With a search for surface states (r²SCAN+rVV10, from the crystal's gap and with no slab), we obtain for ZrAsSe (Immm) (remark: with no slab calculated) a surface band gap (semilocal DFT) of 0.00 eV. With a search for surface states (r²SCAN), we obtain for Cu2Ga2Te3S (C2) (remark: may differ on a face or cut of like energy) a surface band gap (semilocal DFT) of 0.77 eV.